Simulation summary

compound & space group & case & method & result \\
\hline
zinc-blende CdTe & #216 & substitutional Ga impurity at the Cd site adjacent to a substitutional P impurity at the Te site (GaCd–PTe) & HSE06 & total magnetic moment in charge state 0 0 μ_B \\
Ge-I & - & Zn at a substitutional site (ZnGe) & HSE06 & total magnetic moment in charge state -2 0 μ_B \\